Computed values

Li3PaSe4 [No. 13] was studied in hybrid DFT (HSE06), where its theoretical VBM–CBM gap equals 2.26 eV. Within DFT (r2SCAN), CuPt2S4 [No. 10] is found to have a theoretical VBM–CBM gap of 0.26 eV. AcCsF6H2 [No. 15] was studied in hybrid DFT (HSE06), where its theoretical VBM–CBM gap equals 8.71 eV. Within DFT (r2SCAN), In3BAsSb3 [R3m] is found to have a theoretical VBM–CBM gap of 0.00 eV. Within HISS, NbWRu6Si4 [I4/mmm] (at 4 GPa) is found to have a theoretical VBM–CBM gap of 0.00 eV. C22H18CdN8O8 [No. 2] was studied in hybrid DFT (HSE06), where its theoretical VBM–CBM gap equals 3.77 eV. CaBi2O6 [P-31m] was studied in DD-r²SCANH with spin-orbit coupling, where its theoretical VBM–CBM gap equals 3.78 eV. Within hybrid DFT (HSE06), CuO3V [No. 204] is found to have a theoretical VBM–CBM gap of 0.82 eV. Within rev-vdW-DF2, CuGa4Ir3La2 [No. 115] is found to have a theoretical VBM–CBM gap of 0.00 eV. Within DFT (r2SCAN), Ag3AlSr2Zn4 [No. 115] is found to have a theoretical VBM–CBM gap of 0.00 eV. AsB2P [No. 115] was studied in GW (G0W0@r²SCAN), where its theoretical VBM–CBM gap equals 1.90 eV. YTi(PO4)2 [C2] was studied in hybrid DFT (HSE06), where its theoretical VBM–CBM gap equals 3.33 eV.